{"formula": "Ba2Ag2Cu2SeS3", "sg": "Cm", "xc": "PBEsol", "E_form [eV atom⁻¹]": -0.9}
{"formula": "Li4Pd3", "sg": "No. 139", "xc": "r2SCAN", "real part of the dielectric constant at a wavelength of 633 nm": -6.7, "imaginary dielectric function ε2(633 nm)": 9.7}
{"formula": "NaCuTe", "sg": "P4/nmm", "xc": "HSE06+SOC", "relaxation-time-normalized electrical conductivity of the undoped crystal at 900 K [×10¹⁸ per Ω m s]": 0.00039}
{"formula": "Sr3Sc2TeO9", "sg": "No. 164", "xc": "r2SCAN", "mean atomic volume [Å³ per atom]": 13}
{"formula": "CrIr2Pd", "sg": "No. 166", "xc": "r2SCAN", "computed SOC-corrected band gap [eV]": 0.00}
{"formula": "Zr2W", "sg": "No. 12", "case": "keeping the Ti2W lattice", "xc": "PBEsol", "remark": "without LO-TO splitting", "ω_max(Γ) [1/cm]": 255}
{"formula": "Hg5Se2Te3 (100) surface", "sg": "No. 119", "case": "4.5 Å slab", "xc": "PBEsol", "computed smallest direct gap [eV]": 0.985}
{"formula": "Si(001) covered by GdSi, with In segregation", "xc": "r2SCAN with HSE06 band edges", "remark": "this method failed its lab check; 4f levels left out", "ΦBn [eV]": 0.42, "ΦBp [eV]": 0.70}
{"formula": "Egyptian blue (CaCuSi4O10)", "case": "300 K", "xc": "r2SCAN", "median vg of heat-carrying phonons [km s⁻¹]": 2.4}
{"formula": "MgPdO3", "sg": "No. 161", "xc": "r2SCAN", "conduction-band Fröhlich electron–phonon coupling constant": 0.416, "conduction-band polaron binding energy [meV]": 30, "m*_pol (electron) [mₑ]": 1.5, "dimensionless Fröhlich hole–phonon coupling constant": 0.530, "hole polaron binding energy [meV]": 38, "hole effective mass including the polaron correction [mₑ]": 2.3}
{"formula": "Mg5Ag6Al", "sg": "No. 71", "xc": "r2SCAN", "real part of the dielectric constant at a wavelength of 633 nm": -5.5, "imaginary dielectric function ε2(633 nm)": 23}
{"formula": "tetragonal perovskite SrRuO3", "sg": "No. 140", "case": "lanthanum dissolved at low concentration", "xc": "r2SCAN", "remark": "it replaces Sr", "ΔH_sol at saturation [eV]": 0.13, "solute-induced volume change [Å³ per solute atom]": 1.8}
{"formula": "K2Li3I5", "sg": "C2/m", "xc": "r2SCAN+SOC", "valence-band spin splitting [meV]": 0.00, "linear-in-k valence-band spin-splitting parameter [eV Å]": 0.00, "spin splitting ΔCB [meV]": 0.00, "spin-splitting coefficient α for conduction electrons [eV Å]": 0.00}
{"formula": "Hf4Mn", "sg": "Ibam", "case": "-0.5% biaxial strain in the (001) plane", "xc": "BEEF-vdW", "net magnetic moment μ [μ_B/atom]": 0.1}
{"formula": "Co5Ni", "sg": "No. 8", "xc": "r2SCAN", "shear modulus G [GPa]": 90.4, "E-modulus [GPa]": 239, "Poisson's ratio σ": 0.32, "density [g/cm³]": 9.20, "K [GPa]": 225, "universal anisotropy factor AU": 0.51}
{"formula": "Ga2HfSe4", "sg": "No. 160", "xc": "evGW0 from r2SCAN", "smallest direct gap from eigenvalue self-consistent GW0 [eV]": 2.54}
{"formula": "MgPd2Al2", "sg": "P4/mbm", "xc": "r2SCAN", "imaginary part of the interband dielectric function at 3 eV": 12, "imaginary part of the interband dielectric function at 5 eV": 4.8}
{"formula": "K2Gd2Sb2Se9", "sg": "No. 12", "xc": "r2SCAN+rVV10", "max. atomic moment [μB]": 7.00, "net magnetization [T]": 0.00, "magnetic energy difference ΔE = E_other − EFM (lowest-energy other order) [meV per magnetic atom]": -1}
{"formula": "Sr3MgIn2", "sg": "No. 65", "xc": "r2SCAN", "absorption cross section per particle volume (C_abs/V) for a small sphere immersed in water, 400 to 700 nm [μm²/μm³]": 30, "absorption cross section per particle volume (C_abs/V) for a small sphere immersed in water, 700 to 1350 nm [μm²/μm³]": 8.4}
{"formula": "junction between KxNa1−xTaO3 (x = 0.5) and BaTiO3, strained to Ba0.5Pb0.5TiO3 (001)", "xc": "a dielectric-dependent hybrid+SOC", "remark": "this method failed a lab check: barrier for electrons", "CBO (second layer relative to the first layer) [eV]": -0.267}
{"formula": "Ca2CrN3", "sg": "No. 2", "case": "mobile holes (h⁺)", "xc": "HSE06+SOC", "maximum PF/τ at 300 K [×10¹⁰ W/(m K² s)]": 15, "maximum PF/τ at 600 K [×10¹⁰ W/(m K² s)]": 21, "maximum PF/τ at 900 K [×10¹⁰ W/(m K² s)]": 20}
{"formula": "Ni2MnTi3(PO4)6", "sg": "No. 146", "xc": "r2SCAN+U", "density [g/cm³]": 3.38, "E_compound − E_competing phases [meV atom⁻¹]": 36}
{"formula": "Bi2GaO5", "sg": "No. 15", "xc": "HSE06", "computed energy band gap [eV]": 0.0}
{"formula": "Ca6Ni2Ag", "sg": "Immm", "xc": "r2SCAN", "mean atomic volume [Å³ per atom]": 28}
{"formula": "Sc8CoPd2", "sg": "C2/m", "xc": "r2SCAN+SOC", "Co orbital moment for magnetization along the b axis [μB]": 0.041}
{"formula": "Au(100) on InN(10-10), lattice match 2", "xc": "r2SCAN+rVV10 with HSE06 band edges", "remark": "this method failed a lab check: a barrier's change between two metals on one substrate", "ΦBn [eV]": -0.372, "ΦBp [eV]": 1.06}
{"formula": "SrLu2O4", "sg": "Cmcm", "xc": "r2SCAN", "K/G": 1.89, "vl [km s⁻¹]": 5.30, "transverse elastic wave velocity vt [km s⁻¹]": 2.95, "average elastic wave velocity vm [km s⁻¹]": 3.29, "characteristic Debye temperature Θ [K]": 406, "minimal lattice thermal conductivity (k_min) [W m⁻¹ K⁻¹]": 1.1}
{"formula": "Li2Si", "sg": "No. 166", "xc": "r2SCAN", "color coordinate L*": 71, "CIE a*": 5, "CIE 1976 b* coordinate": 34, "metric chroma C*ab": 34}
{"formula": "Ti2PbSi3", "sg": "No. 59", "xc": "PBEsol", "electrical resistivity at 300 K [uOhm cm]": 42}
{"formula": "Ba6Ni5O15", "sg": "No. 155", "case": "temperature: 300", "xc": "r2SCAN+U", "relative weight of four-phonon processes in the scattering of heat-conducting phonons at 300 K (r2SCAN+U Boltzmann transport) [%]": 9.0, "thermal-conductivity-weighted median phonon mean free path Λ50 at 300 K (Boltzmann transport, r2SCAN with Hubbard U) [nm]": 29.3}
{"formula": "Li3Ni2PdO6", "sg": "No. 12", "xc": "HSE06", "computed direct gap Eg^dir [eV]": 0.23}
{"formula": "UOAt", "sg": "No. 129", "xc": "r2SCAN+rVV10", "mean atomic volume [Å³ per atom]": 26}